{"formula": "Cr2RhIr", "sg": "Cmmm", "xc": "DFT (r2SCAN)", "ρ × λ (worst axis) [×10⁻¹⁶ Ω m²]": 9.00}
{"formula": "monoclinic SrCa5Bi6", "sg": "P2/m, no. 10", "xc": "r²SCAN+rVV10", "ρ × λ (worst axis) [×10⁻¹⁶ Ω m²]": 61.8}
{"formula": "orthorhombic ScIr2Ga3", "sg": "Cmcm, no. 63", "xc": "DFT (r2SCAN)", "ρ × λ (worst axis) [×10⁻¹⁶ Ω m²]": 19.9}
{"formula": "hexagonal TiAuIn", "sg": "P63/mmc, no. 194", "xc": "DFT (r2SCAN)", "ρ × λ (worst axis) [×10⁻¹⁶ Ω m²]": 22.5}